Task: estimate the r2SCAN+rVV10 result for two-layer SiAs.
Answer: ideal work of separation 0.253 J/m², shear stiffness per unit area 18.1 GPa/nm and interlayer gap measured between outermost atom centers 2.30 Å

Task: estimate the r2SCAN+rVV10 result for P-3m1 BaMg2P2(0001) on P63mc CdS(11-20), fit 2.
Answer: work of separation W_sep 0.808 J/m², shortest interfacial contact distance 2.44 Å and potential step due to the interface dipole -1.54 eV

Q: What does r2SCAN+rVV10 give for P63/mmc C(0001) on P41212 SiO2(101) (remark: this method failed a lab check: work of separation)?
A: The work of separation W_sep is 0.250 J/m².

Task: estimate the r2SCAN+rVV10 result for F-43m YNiBi(100) on R-3m CuAlO2(01-12).
Answer: work of separation W_sep 0.94 J/m², shortest interfacial contact distance 1.94 Å and potential step due to the interface dipole 0.10 eV

Q: What does r2SCAN+rVV10 give for orthorhombic HfGeTe4(010)/cubic ZnSe(110)?
A: The work of separation W_sep is 0.290 J/m², the shortest interfacial contact distance is 3.04 Å and the potential step due to the interface dipole is -0.513 eV.

Q: What does r2SCAN+rVV10 give for Ta(110) in contact with Co-terminated CoSi(111) (remark: this method failed its lab check)?
A: The work of separation W_sep is 4.44 J/m², the W_adh (upper limit 2 × metal surface energy) is 4.44 J/m² and the Young's contact angle is 56 °.

Task: estimate the r2SCAN+rVV10 result for R-3c Zr3O(0001) on P-3m1 MgBr2(0001) (remark: this method failed a lab check: work of separation).
Answer: work of separation W_sep 0.223 J/m²

Q: What does r2SCAN+rVV10 give for Pnma Ca2Ge(100) on R-3c Ga2O3(0001)?
A: The work of separation W_sep is 2.75 J/m², the shortest interfacial contact distance is 2.22 Å and the potential step due to the interface dipole is -1.97 eV.

Q: What does r2SCAN+rVV10 give for Pm-3m SrTiO3(100) on F-43m GaAs(100), fit 2?
A: The ideal work of separation is 1.32 J/m², the shortest interfacial contact distance is 1.87 Å and the interface dipole barrier is -0.43 eV.

Task: estimate the r2SCAN+rVV10 result for rhombohedral CuRhO2(01-12)/hexagonal MoTe2(0001).
Answer: work of separation W_sep 0.917 J/m², shortest interfacial contact distance 2.62 Å and potential step due to the interface dipole 0.444 eV

Task: estimate the r2SCAN+rVV10 result for P41212 MgAs4(101) on I-42d AgAlS2(110), fit 2.
Answer: work of separation W_sep 0.860 J/m², shortest interfacial contact distance 2.31 Å and potential step due to the interface dipole -0.821 eV

Q: What does r2SCAN+rVV10 give for hexagonal LaSeF(0001)/cubic ZrO2(111)?
A: The work of separation W_sep is 0.71 J/m², the shortest interfacial contact distance is 2.02 Å and the potential step due to the interface dipole is -0.39 eV.

Task: estimate the r2SCAN+rVV10 result for Pm-3m CsBr(100) on Fm-3m MgO(100).
Answer: work of separation W_sep 0.208 J/m², shortest interfacial contact distance 2.94 Å and potential step due to the interface dipole 0.0768 eV

Q: What does r2SCAN+rVV10 give for cubic CoSi(110)/orthorhombic Ti3B4(001)?
A: The work of separation W_sep is 3.59 J/m², the shortest interfacial contact distance is 2.13 Å and the contact potential is 1.23 eV.